First-principles data

| Crystal | Space group | Theory | Result |
|---|---|---|---|
| Ir₂TiGa | Fm3̄m | MS0 | cell volume 227.1 Å³; number of formula units Z 4 |
| RuIn₃ | P4₂/mnm | DFT (PBEsol) | cell volume 353.0 Å³; number of formula units Z 4; volume per atom 22.06 Å³ |
| Tc₂FeB₂ | P4/mbm | r2SCAN meta-GGA | cell volume (Z = 2) 101.2 Å³; volume per atom 10.12 Å³ |
| L12 Ni₃Al | - | DFT (PBEsol) | cell volume (4 atoms) 43.58 Å³ |
| CdHg₄SSe₄ | Imm2 | DFT (PBEsol) | cell volume 566.7 Å³; number of atoms in the cell 20 |
| SrCu₂Al₃ | P6/mmm | r2SCAN meta-GGA | cell volume 107.5 Å³; number of atoms in the cell 6 |
| Hf₂O | Pnnm | SevenNet-l3i5 (machine-learned potential) | cell volume (Z = 2) 92.40 Å³ |
| SrPrMgRuO6 | Pc | r²SCAN+rVV10 | cell volume 240.8 Å³; number of formula units Z 2; volume per atom 12.04 Å³ |
| K₂VGe₃O₉ | P6₃/m | PBE+U | cell volume (Z = 2) 443.1 Å³; volume per atom 14.77 Å³ |
| MgLa2O4 | I4/mmm | DFT (PBE) | cell volume (14 atoms) 193.9 Å³; volume per atom 13.85 Å³ |
| half-Heusler ScPtBi | - | PET-OMAD-S (machine-learned potential) | cell volume (Z = 4) 267.2 Å³ |
| bcc Au | - | SCAN | cell volume (2 atoms) 34.10 Å³; volume per atom 17.05 Å³ |
| P3Te2S2 | C2/m | DFT (PBEsol) | cell volume 310.5 Å³; number of atoms in the cell 14 |
| Ta₃VO₁₀ | Amm2 | AM05 | cell volume (28 atoms) 461.0 Å³ |
| Lu₂Sc₂Cu₄O₄Se₃S | I4mm | DFT (PBEsol) | cell volume (Z = 2) 467.6 Å³; volume per atom 14.61 Å³ |
| CdIn₄As₄S | R3m | r2SCAN meta-GGA | cell volume (hexagonal axes) 838.8 Å³; number of formula units Z 3; volume per atom 27.96 Å³ |